First-principles data

With B3LYP, we obtain for CsYCdSe3 (Cmcm) a conventional cell volume of 825.1 Å³ and a number of formula units Z of 4. With r2SCAN+D3(BJ)-ATM, we obtain for HfZrS2Se2 (P2_1/m) a conventional cell volume of 292.4 Å³ and a number of formula units Z of 2.